DFT results

Compound; Space group; Theory; net magnetic moment μ [μB per atom]
Cd3I4Br2; Pmmn; r2SCAN+rVV10; 0.00
Ba1 N2 Th1; P63/mmc, no. 194; r2SCAN+rVV10; 0.00
Cs2 La2 Pb1 S5; R3m, no. 160; r2SCAN+rVV10; 0.00
Ga6 Hf4 Pt6 Ru1; Im-3m, no. 229; r2SCAN; 0.00
YScS2; I41/amd; PBEsol; 0.00
Ni2 Sc1 Si2 Ti1; P21/m, no. 11; r2SCAN; 0.00
Ba2 N1 O3 Ta1; Cmc21, no. 36; r2SCAN; 0.00
RbIO3; Cmc21; r2SCAN; 0.00
Be3 Rh2; I4/mmm, no. 139; r2SCAN; 0.00
Fe3 La1 Si1; P4/nmm, no. 129; PBE; 0.00
Au1 O4 Re1; C2/c, no. 15; r2SCAN; 0.00
Cs1 Cu1 Se1; Cmcm, no. 63; PBEsol; 0.00